Simulation summary

DFT-HSE06 gives BaTeBr [Immm, no. 71] a cell volume V (12 atoms) of 480.3 Å³ and a volume per atom of 40.02 Å³.
DFT-r2SCAN predicts that Zr5Al4 [P63/mcm, no. 193] has a unit cell volume (Z = 2) of 357.5 Å³.